tetragonal Sr4CuO5 (space group P42/mmc); r2SCAN; largest local moment 0.47 μB; magnetization 0.00 T; magnetic energy difference ΔE = E_other − E_FM (lowest-energy other order) -93 meV per magnetic atom
tetragonal CeAl4 (space group I4/mmm); r2SCAN; unscreened free-carrier plasma energy ħω_p 4.52 eV; energy of the lowest-lying plasmon 13.81 eV; α_s (opaque sample) 37 %; luminous transmittance of a 10 nm thick film 16 %; spectral width of the indefinite-permittivity range 0.00 eV; mean imaginary dielectric constant ε₂ due to interband transitions at wavelengths of 800 to 2500 nm 44
K2CoSnO4 (space group I-4); r2SCAN+U; site-resolved magnetic moment (Co) 2.50 μB; site-resolved magnetic moment (O) 0.05 μB
BaMo3Te3 (space group P63/m), neutral Te vacancy, Te-rich; r2SCAN+rVV10; unrelaxed defect formation energy 3.28 eV; change in total magnetic moment 0.0 μB
RuAsP (space group Pmn21), holes; r2SCAN with spin–orbit coupling (remark: The undoped crystal's own electrons and holes change the coefficient by 10 μV/K or more up to 10¹⁹ per cm³ at 600 K and up to 10²⁰ at 900 K, and the second set's often at heavier doping and lower temperature too. Those values hang on the gap, and on giving electrons and holes the same relaxation time. r2SCAN usually makes a gap too narrow. HSE06 gives these bands a gap of 0.95 eV); Seebeck coefficient S at T = 600 K and doping concentration 1e+18 cm⁻³ 196 uV/K; Seebeck coefficient S at T = 600 K and doping concentration 1e+19 cm⁻³ 457 uV/K; Seebeck coefficient S at T = 600 K and doping concentration 1e+20 cm⁻³ 290 uV/K; Seebeck coefficient S at T = 600 K and doping concentration 1e+21 cm⁻³ 139 uV/K
tetragonal HfGeTe (space group P4/nmm); HSE06 with spin–orbit coupling; intrinsic a-axis thermopower at 300 K -2 uV/K; intrinsic a-axis thermopower at 900 K 0 uV/K; thermopower S (undoped, c direction, 600 K) -20 uV/K; thermopower S (undoped, c direction, 900 K) -26 uV/K
Ca2SnS4 (space group P21/m); DD-r2SCANH with spin-orbit coupling; difference between the lowest direct and fundamental band gaps (E_dir − E_g) in DD-r2SCANH 0.34 eV
LaZn2Al (space group Amm2); r2SCAN; imaginary part of the interband dielectric function at 0.5 eV 53; imaginary part of the interband dielectric function at 0.75 eV 55; imaginary part of the interband dielectric function at 1 eV 49; imaginary part of the interband dielectric function at 1.25 eV 37; imaginary part of the interband dielectric function at 1.5 eV 36; imaginary part of the interband dielectric function at 2 eV 34
YMo2N5 (space group C2/c); r2SCAN; formation energy -0.92 eV/atom
Ba2Au4InGa3 (space group P-4m2); r2SCAN; Ba-5d N(E_F) per eV per Ba atom 0.71; Au-5d N(E_F) per eV per Au atom 0.10; In-5s N(E_F) per eV per In atom 0.046; In-5p N(E_F) per eV per In atom 0.59; Ga-4s N(E_F) per eV per Ga atom 0.058; Ga-4p N(E_F) per eV per Ga atom 0.79
rhombohedral Sb2Te2Se (space group R3m); r2SCAN+rVV10 and r2SCAN; band center of the strongest IR absorption 57 1/cm; infrared intensity I_IR of the strongest IR-active phonon 3403 km/mol; combined IR intensity of all vibrational modes 4760 km/mol; ω_LO,max 182 1/cm
cubic GaAs; derived from AMSET without the carriers' screening of phonons (r2SCAN's bands fitted to HSE06's, with spin-orbit coupling), and from the phonons' Boltzmann equation (r2SCAN); peak p-type ZT at 600 K with the lattice thermal conductivity scaled from 300 K 0.095
La6ZnAl5 (space group Cmmm); r2SCAN; La-5d N(E_F) per eV per La atom 0.67; La-4f N(E_F) per eV per La atom 0.084; Zn-3d N(E_F) per eV per Zn atom 0.010; Al-3p N(E_F) per eV per Al atom 0.32
monoclinic Rh3Ir2 (space group P21/m); r2SCAN; rigidity modulus 190 GPa; Young's modulus 477 GPa
tetragonal NbFe2Pt3 (space group P4/mmm); r2SCAN with spin–orbit coupling; magneto-crystalline anisotropy energy density K_MCA 3.89 MJ/m³; magnetic anisotropy energy (MAE) 1.1 meV per magnetic atom
monoclinic Nb6Ru2Al (space group C2/m); r2SCAN; real part of the relative permittivity at 633 nm -3.7; imaginary permittivity ε″ at 633 nm 34
orthorhombic Y3Pd4In4 (space group Immm); r2SCAN; indium 5p occupation number per atom 2.2; centroid of the occupied In 5p PDOS (E_F = 0) -2.83 eV
cubic Si(CN2)2 (space group Pn-3m), N vacancy; HSE06 (remark: The perfect crystal gains by a distortion that a defect or a carrier set off in another calculation, so it is probably unstable at 0 K, and these numbers are for the undistorted form; From another starting structure this defect rearranged the whole cell, so a lower form exists, its energies are upper limits, and its levels may be wrong); FWHM at 300 K of the luminescence from hole capture by a centre of charge 0 1.10 eV
cubic ordered Mg0.75Zn0.25Te (space group P-43m), Li-for-Zn substitution, defect formation energy minimized over growth conditions; r2SCAN+rVV10 with HSE06 band edges (remark: further charges may be stable); E_f(q = +1, E_F = E_VBM) 1.37 eV; E_f(q = 0, E_F = E_VBM) 0.98 eV; E_f(q = -1, E_F = E_VBM) 1.46 eV
MgZnCoF6 (space group P-31c), (11-20) surface, ending in 3 F over MgZnCo, from the bulk band edges; r2SCAN+U; conduction band minimum below the vacuum level 3.64 eV
Hf4TaIn3 (space group I4/mmm); r2SCAN; total DOS at the Fermi energy calculated with SOC 0.86 per eV per atom
Mg5FeCl12 (space group C2/m); r2SCAN+U+rVV10; main component V_zz of the EFG tensor at Fe 20.8 ×10²¹ V/m²; EFG asymmetry parameter η at the Fe site 0.06
orthorhombic UCr6P4 (space group Pmmn); r2SCAN; N(E_F) 0.48 per eV per atom
CoSi2 on Si(110), with segregated Au; r2SCAN; interface energy per unit area 1.01 J m⁻²
V3SbO10 (space group P1); r2SCAN; net spin moment 0.00 Bohr magnetons per atom
trigonal Hf6BGe2 (space group P31m), Sc-for-Hf substitution (14-fold site), 1/18 substitution; HSE06; energy of substitution 0.36 eV
orthorhombic Mg6Ir (space group Cmcm); r2SCAN; ρλ product along the least favorable axis 20.8 ×10⁻¹⁶ Ω m²
monoclinic C18H32CdN6O8 (space group C2), Cl-for-O substitution, 4c site (0.07, 0.29, 0.31); r2SCAN+rVV10 with HSE06 band edges; trap level E_t − E_v (+/0) 3.06 eV; donor ionization energy (+/0) 3.22 eV; acceptor ionization energy (0/-) 4.42 eV; trap depth E_c − E_t (0/-) 1.86 eV
MgPd5Al4 (space group P4/mmm), -3% biaxial strain in the (100) plane; PET-OMAD-S (machine-learned potential); volume 14.2 Å³ per atom
trigonal Se (space group P3121); rev-vdW-DF2; isotropic shear modulus μ (Hill approximation) 17.31 GPa; polycrystalline Young's modulus (Hill) 42.72 GPa; energy per atom referenced to the P3221 structure 0.00 meV atom⁻¹; polycrystalline Poisson's ratio ν (Hill average) 0.234 [observed: shear modulus = 9 GPa, Young's modulus = 23.4 GPa (hexagonal, isotropic average from single-crystal elastic constants, ultrasonics), Poisson's ratio = 0.27]
(010)-oriented monoclinic ordered Sr0.5Ca0.5O2 surface (space group C2/m), d_slab = 4.7 Å; r2SCAN+D4; E_surf 0.75 J m⁻²
orthorhombic GeSi6C (space group Amm2), uniaxial strain ∥ [001]: +1.5%, transverse dimensions constant; PBEsol; density of states N(E) averaged over approximately E_F ± 0.2 eV 0.122 states/eV per atom; ΔE vs. the undeformed cell 1.679 meV atom⁻¹; uniaxial normal stress (compression negative) 2.262 GPa